HSE06 predicts that LiTaO3 (space group Pnma) has an optical dielectric constant of 4.28, an optical refractive index of 2.07, a birefringence of 0.404, a reflectance in the transparent region below the gap of 0.121 and an electronic polarizability αe of 6.32 Å³ per formula unit. Measurements on LiTaO3 (R3c) find an electronic permittivity of 4.73 (single crystal, at 500 nm, in the basal plane, square of index near 500 nm, not long-wavelength limit), a refractive index of 2.176 (single crystal, n0) and a size of the birefringence of 0.002 (at 632.8 nm).
r2SCAN+rVV10 shifted to the HSE06 gap predicts that InNpBr4 (space group C2/c) has a refractive index in the long-wavelength limit of 1.97, an optical dielectric constant of 3.86, a refractive index n (λ = 589 nm) of 2.03, a birefringence Δn at long wavelengths of 0.062, a birefringence Δn at 589 nm of 0.076 and a νd of 20.